{"formula": "Pt5CrP", "sg": "P4/mmm", "case": "point defect Sb_Cr, on 1 of 4 sublattice sites", "xc": "DFT (r2SCAN)", "density of states within about 0.4 eV of the Fermi level [states/eV per atom]": 0.548, "spin polarisation near the Fermi level [%]": 58.89, "net spin moment of the cell [μB]": 11.56, "largest spin moment on one atom [μB]": 3.557}
{"formula": "Rh6AsP3", "sg": "Fmm2", "xc": "SCAN", "density of states within about 0.4 eV of the Fermi level [states/eV per atom]": 0.518}
{"formula": "Al8Pt3Ni", "sg": "Pm-3m", "xc": "r2SCAN+rVV10", "density of states within about 0.4 eV of the Fermi level [states/eV per atom]": 0.392}
{"formula": "Fe3N2", "sg": "I4/mmm", "case": "spins ferromagnetic", "xc": "DFT (r2SCAN)", "density of states within about 0.4 eV of the Fermi level [states/eV per atom]": 0.577, "spin polarisation near the Fermi level [%]": -29.97, "largest spin moment on one atom [μB]": 3.071}
{"formula": "Pt10RhIr", "sg": "C2/m", "case": "biaxially strained by +4.5% in the (001) plane", "xc": "DFT (PBEsol)", "density of states within about 0.4 eV of the Fermi level [states/eV per atom]": 1.534, "mean in-plane stress, positive in tension [GPa]": 9.412}
{"formula": "Fe2Ti2Ba2As4O", "sg": "Fmmm", "case": "point defect S_As (next to 4 Ti), on 1 of 12 sublattice sites", "xc": "DFT (PBEsol)", "density of states within about 0.4 eV of the Fermi level [states/eV per atom]": 0.658}
{"formula": "hexagonal yttrium disilicide", "case": "point defect Sn_Si, on 1 of 16 sublattice sites", "xc": "SCAN", "density of states within about 0.4 eV of the Fermi level [states/eV per atom]": 0.493}
{"formula": "Ag3AlF8", "sg": "C222", "case": "+2% uniaxial strain along [100], other dimensions held", "xc": "r2SCAN-L", "density of states within about 0.4 eV of the Fermi level [states/eV per atom]": 0.532}
{"formula": "SnRuMn2Sc2", "sg": "C2/m", "xc": "HISS", "density of states within about 0.4 eV of the Fermi level [states/eV per atom]": 0.318, "spin polarisation near the Fermi level [%]": -28.55, "largest spin moment on one atom [μB]": 4.242}
{"formula": "Mg6Ag2Ga", "sg": "P-3m1", "case": "neutral Mg vacancy (next to 4 Ag and 10 Mg), 36-atom cell", "xc": "DFT-LDA", "density of states within about 0.4 eV of the Fermi level [states/eV per atom]": 0.308}
{"formula": "Sn8AgAu6", "sg": "R-3", "xc": "DFT (PBEsol)", "density of states within about 0.4 eV of the Fermi level [states/eV per atom]": 0.398}
{"formula": "Rh3Nb2Ta", "sg": "P4/mmm", "xc": "hybrid DFT (HSE06)", "density of states within about 0.4 eV of the Fermi level [states/eV per atom]": 0.663}